Simulation summary

FeCr2Se4 (Fd-3m) by r²SCAN → cell volume 1159 Å³, number of atoms in the cell 56
V2SnPbH2 (Pmm2) by PET-OMat-S (machine-learned potential) → cell volume (Z = 1) 81.50 Å³
Li₂ThBr₆ (P3̄1m) by r2SCAN+rVV10 → cell volume 262.7 Å³, number of formula units Z 1
CsRbSnI$_{6}$ (F$\bar{4}$3m, no. 216) by MACE-MPA-0 (machine-learned potential) → cell volume (36 atoms) 1701 Å³, volume per atom 47.26 Å³
La$_{4}$PtNiPd$_{2}$ (Pmm2, no. 25) by r2SCAN+rVV10 → cell volume (8 atoms) 195.4 Å³
W$_{2}$Ta$_{5}$Mo (P4/mmm, no. 123) by PET-OMat-S (machine-learned potential) → cell volume (Z = 1) 138.5 Å³
Ca$_{2}$CrPt$_{7}$P$_{3}$ (I$\bar{4}$m2, no. 119) by r²SCAN → cell volume 435.0 Å³, number of formula units Z 2
wurtzite BeTe by r²SCAN → cell volume 90.60 Å³, number of atoms in the cell 4
Pb3ZnS4 (Amm2) by MACE-MPA-0 (machine-learned potential) → cell volume (Z = 2) 415.3 Å³
CoGa$_{2}$O$_{4}$ (Fd$\bar{3}$m, no. 227) by GGA-PBE → cell volume (Z = 8) 602.9 Å³, volume per atom 10.77 Å³
Rh$_{7}$Tl (Fm$\bar{3}$m, no. 225) by HSE → cell volume (Z = 4) 459.9 Å³
BaY$_{2}$O$_{4}$ (Cmcm, no. 63) by r²SCAN → cell volume 442.7 Å³, number of formula units Z 4, volume per atom 15.81 Å³
Ni4Ga3Ge4 (R-3) by r²SCAN → cell volume (hexagonal axes) 954.4 Å³, number of formula units Z 6, volume per atom 14.46 Å³
InVO$_{4}$ (Cmcm, no. 63) by PET-MAD-S 1.6 (machine-learned potential) → cell volume 326.3 Å³, number of atoms in the cell 24, volume per atom 13.60 Å³
Bi (P$\bar{3}$m1, no. 164) by r2SCAN+rVV10 → cell volume 76.06 Å³, number of atoms in the cell 2
TiW3 (P4/mmm) by LAK → cell volume (Z = 1) 65.71 Å³
La$_{2}$Y$_{3}$LuO$_{9}$ (P3m1, no. 156) by r²SCAN → cell volume (Z = 1) 215.4 Å³
Ni₃AuN (Pm3̄m) by GGA-PBEsol → cell volume (Z = 1) 53.98 Å³
Ag$_{6}$InSn (P$\bar{6}$m2, no. 187) by r²SCAN → cell volume (8 atoms) 148.9 Å³, volume per atom 18.61 Å³
Cs35Au36 (Pmm2) by r²SCAN → cell volume 2829 Å³, number of formula units Z 1
NaInH$_{4}$ (R$\bar{3}$m, no. 166) by GGA-PBEsol → cell volume (hexagonal axes, 18 atoms) 201.0 Å³, volume per atom 11.17 Å³
HfWPd$_{2}$Si$_{2}$ (Pmn2$_{1}$, no. 31) by SevenNet-0 (machine-learned potential) → cell volume (Z = 2) 183.4 Å³
ZrTiSi (P4/nmm, no. 129) by DFT-LDA → cell volume (Z = 2) 102.0 Å³
B2 RhAl (Pm$\bar{3}$m, no. 221) by GGA-PBEsol → cell volume (2 atoms) 26.26 Å³
V$_{3}$AuCu (I4mm, no. 107) by GGA-PBEsol → cell volume 134.0 Å³, number of atoms in the cell 10, volume per atom 13.40 Å³
In$_{2}$SiS (I$\bar{4}$2d, no. 122) by HSE06+D3 → cell volume (Z = 4) 418.1 Å³
Zr$_{5}$SeO$_{7}$ (R3m, no. 160) by MACE-MPA-0 (machine-learned potential) (remark: doubtful: it relaxed to a cell whose proportions differ from the given one's by over 8%) → cell volume (hexagonal axes, Z = 3) 565.4 Å³
TiMoC (R3m, no. 160) by PET-OMat-S (machine-learned potential) → cell volume (hexagonal axes, Z = 3) 114.8 Å³, volume per atom 12.75 Å³
Cu$_{8}$SnS$_{8}$ (P$\bar{4}$m2, no. 115) by r²SCAN → cell volume 300.9 Å³, number of formula units Z 1
Ga$_{7}$N$_{2}$P$_{3}$As$_{2}$ (Imm2, no. 44) by GFN1-xTB (tight binding) → cell volume 554.6 Å³, number of formula units Z 2, volume per atom 19.81 Å³
LuNbO$_{4}$ (P$\bar{4}$m2, no. 115) by GGA-PBEsol → cell volume 66.36 Å³, number of atoms in the cell 6
Ba$_{2}$LaAg$_{3}$O$_{7}$ (Pmmm, no. 47) by MACE-MPA-0 (machine-learned potential) → cell volume (13 atoms) 213.2 Å³, volume per atom 16.40 Å³